Computed values

9R-BaRuO3 [R-3m] | r2SCAN (remark: the magnetic order is undecided) | magnetic moment per formula unit 0.67 μB
monoclinic Cs3Cu5O4 [P21, monoclinic] | r2SCAN+U | magnetic moment per formula unit 0.00 μB
monoclinic Fe8Ge3O16 [Cm, monoclinic] | r2SCAN+U | magnetic moment per formula unit 0.00 μB
tetragonal Li2FeTe2 [P-4m2, tetragonal] | PBEsol (remark: not the ground state) | magnetic moment per formula unit 3.94 μB
tetragonal Bi2ZnO6 [P42/mnm, tetragonal] | HSE06 | magnetic moment per formula unit 0.00 μB
rhombohedral Lu3Fe2Co6Ni [R-3m, rhombohedral] | PBEsol (remark: another spin order may be lower) | magnetic moment per formula unit 11.23 μB
K2Co(C2O4)2·6H2O [P21/c] | r2SCAN+U+rVV10 | magnetic moment per formula unit 3.00 μB
CuCdC2O6 [R-3] | PBE (remark: another spin order may be lower) | magnetic moment per formula unit 1.0 μB
monoclinic Cs5Hg6Sn5F29 [P2/m, monoclinic] | r2SCAN | magnetic moment per formula unit 0.00 μB
orthorhombic TiOsCl6 [Fdd2, orthorhombic] | r2SCAN+U | magnetic moment per formula unit 0.00 μB
monoclinic MnRhPdGa [P21/m, monoclinic] | r2SCAN | magnetic moment per formula unit 0.00 μB
hexagonal BaAl(BO3)F2 [P63/m, hexagonal] | r2SCAN | magnetic moment per formula unit 0.00 μB